First-principles data

Cs2CrOF3 [P21/m] / r2SCAN+rVV10 / crystal density 5.01 g/cm3 / ΔE vs. competing phases 127 meV atom⁻¹ / E_coh per atom 4.35 eV per atom
KRb2SbCl6 [Fm-3m, No. 225] / r2SCAN+rVV10 / crystal density 2.68 g/cm3 / ΔE vs. competing phases 69 meV atom⁻¹ / E_coh per atom 3.11 eV per atom